{"formula": "hcp Hf", "sg": "No. 194", "xc": "GGA-PBEsol", "unit cell volume (2 atoms) [Å³]": 43.03, "volume per atom [Å³]": 21.52}
{"formula": "Mg3Cd5C4", "sg": "P-43m", "xc": "HISS", "unit cell volume [Å³]": 178.4, "number of formula units Z": 1, "volume per atom [Å³]": 14.87}
{"formula": "Ti2NbCAs2", "sg": "P3m1", "xc": "SevenNet-l3i5 (machine-learned potential)", "unit cell volume (6 atoms) [Å³]": 90.33}
{"formula": "C3H3O3N3", "sg": "C2/c", "xc": "r²SCAN+rVV10", "unit cell volume [Å³]": 456.5, "number of atoms in the cell": 48}